Calculated properties

1. TiTaRuAl3 (Amm2): DFT (r2SCAN) density of states within about 0.2 eV of the Fermi level 0.607 states/eV per atom, Drude plasma energy (mean over directions) 4.362 eV, resistivity times mean free path, ρλ (mean over directions) 12.13 10⁻¹⁶ Ω m²
2. BaCu3O4 (Cmmm), -1.5% uniaxial strain along [100]: DFT (r2SCAN) (remark: doubtful: the run may have ended in a false, metastable or unconverged electronic or spin state) density of states within about 0.2 eV of the Fermi level 0.370 states/eV per atom, largest spin moment on one atom 0.000 μB, energy relative to the unstrained cell 43.15 meV/atom, uniaxial stress, positive in tension -2.553 GPa
3. tetragonal Ta-W-Mo compound Ta₃WMo₂(110) slab (P4/mmm), film thickness 6.8 Å: GAM density of states within about 0.2 eV of the Fermi level 1.107 states/eV per atom
4. orthorhombic Mo-Pt compound MoPt₂ (Immm), external pressure of 8 GPa: DFT (r2SCAN) density of states within about 0.2 eV of the Fermi level 0.570 states/eV per atom, mean Fermi velocity 5.731 10⁵ m/s
5. tetragonal Ti-Au-In compound Ti₃Au₂In (P4/mmm), external pressure of 16 GPa: DFT (r2SCAN) density of states within about 0.2 eV of the Fermi level 0.638 states/eV per atom, spin polarisation near the Fermi level 7.96 %
6. orthorhombic Sn₃SiGe₄ (Pmm2): vdW-DF-cx density of states within about 0.2 eV of the Fermi level 0.066 states/eV per atom
7. tetragonal Ti-Nb-Ga compound TiNbGa₆ (P4/mmm): DFT (r2SCAN) density of states within about 0.2 eV of the Fermi level 0.212 states/eV per atom
8. hexagonal tungsten molybdenum carbide W₄MoC₅ (P6̄m2): DFT (r2SCAN) density of states within about 0.2 eV of the Fermi level 0.142 states/eV per atom
9. Sc2AgCu2 (I4/mmm): SOGGA density of states within about 0.2 eV of the Fermi level 0.598 states/eV per atom
10. cubic V-W compound V₃W₅ (Im3̄m), uniaxially strained by -2.4% along [111]: DFT (r2SCAN) density of states within about 0.2 eV of the Fermi level 0.556 states/eV per atom, uniaxial stress, positive in tension -7.787 GPa
11. orthorhombic tantalum nickel boride TaNiB(001) slab (Cmcm), film thickness 9.1 Å: DFT (PBEsol) (remark: doubtful) density of states within about 0.2 eV of the Fermi level 0.639 states/eV per atom
12. L12 VRh₃, +1.6% biaxial strain in (001), no Poisson relaxation: r²SCAN+rVV10 (remark: doubtful: the average over energy may be far from the value at the Fermi level itself, and can even change the other way) density of states within about 0.2 eV of the Fermi level 0.577 states/eV per atom